First-principles data

1. AlO3V (space group R-3): r2SCAN unit cell volume (hexagonal axes, 30 atoms) 278.1 Å³
2. PaTi2 (space group R-3m): optB86b-vdW unit cell volume (hexagonal axes, 9 atoms) 178.8 Å³
3. SnTi (space group P63/mmc): PET-OMAD-S (machine-learned potential) unit cell volume 104.7 Å³, number of formula units Z 2
4. S2Se3Te3Ti4 (space group P3m1): r²SCAN+D3(BJ) unit cell volume 277.2 Å³, number of formula units Z 1
5. Ni3O4 (space group C2/m): r²SCAN+U unit cell volume 273.6 Å³, number of atoms in the cell 28
6. Ba4Po3S (space group Pm-3m): r²SCAN+D3(BJ)-ATM unit cell volume 343.7 Å³, number of formula units Z 1
7. Bi2CaZn2 (space group C2/m): r2SCAN unit cell volume (Z = 2) 273.9 Å³
8. YZn2 (space group Fd-3m): PBEsol unit cell volume (24 atoms) 439.0 Å³, volume per atom 18.29 Å³
9. CdCu3Rh2 (space group Cmmm): r2SCAN unit cell volume 162.5 Å³, number of atoms in the cell 12, volume per atom 13.54 Å³
10. Hf3NbO8 (space group I-42m): PBE unit cell volume (24 atoms) 271.7 Å³, volume per atom 11.32 Å³
11. gupeiite (triiron silicide): r2SCAN unit cell volume (16 atoms) 177.6 Å³
12. Pt5Te2Ti (space group I4/mmm): r²SCAN+rVV10 unit cell volume 303.0 Å³, number of formula units Z 2
13. Lu2PdAg (space group P4/mmm): PBEsol unit cell volume 81.97 Å³, number of formula units Z 1
14. C20H14F4O4 (space group P-1): r²SCAN+D3(BJ) unit cell volume (Z = 1) 414.4 Å³
15. InNiRhZr (space group F-43m): LDA unit cell volume 250.4 Å³, number of atoms in the cell 16
16. IO6RhZn (space group P312): r2SCAN unit cell volume 100.5 Å³, number of formula units Z 1, volume per atom 11.17 Å³
17. Mg4SeSnTe4 (space group R3m): PBEsol unit cell volume (hexagonal axes) 776.0 Å³, number of formula units Z 3
18. zinc-blende lithium chloride: r²SCAN+rVV10 unit cell volume 160.4 Å³, number of atoms in the cell 8
19. W2SSeTe2 (space group P3m1): r²SCAN+rVV10 unit cell volume (6 atoms) 134.7 Å³
20. As8Cd3Zn (space group P-3m1): r2SCAN unit cell volume 255.6 Å³, number of formula units Z 1
21. TiFeRhAl (space group P42/mmc): r2SCAN unit cell volume (8 atoms) 104.2 Å³, volume per atom 13.02 Å³
22. La4Ni3O10Zn (space group P-1): PBEsol (remark: doubtful) unit cell volume (18 atoms) 223.2 Å³
23. MnSn (space group P6/mmm): r2SCAN unit cell volume (6 atoms) 120.5 Å³, volume per atom 20.08 Å³
24. BaCd2Sb2 (space group P-3m1): PET-OMAD-S (machine-learned potential) unit cell volume 157.1 Å³, number of formula units Z 1
25. As3MoPRe (space group Cm): HISS unit cell volume (Z = 2) 187.4 Å³
26. AlVO4 (space group Fd-3m): HSE06 unit cell volume 519.8 Å³, number of atoms in the cell 48
27. HfMoN2 (space group P4/mmm): PBEsol unit cell volume (4 atoms) 42.45 Å³, volume per atom 10.61 Å³
28. Fe3ZnC (space group R-3m): r2SCAN unit cell volume (hexagonal axes) 169.9 Å³, number of formula units Z 3
29. W3NbC2N2 (space group Pmm2): r2SCAN unit cell volume 83.95 Å³, number of formula units Z 1
30. YCO (space group C2/m): optPBE-vdW unit cell volume (Z = 4) 173.2 Å³
31. Cr2Ga2K2O7 (space group P-3m1): PBE+U unit cell volume 276.8 Å³, number of atoms in the cell 13, volume per atom 21.29 Å³
32. RhAl2 (space group Fm-3m): HSE06 unit cell volume (Z = 4) 197.0 Å³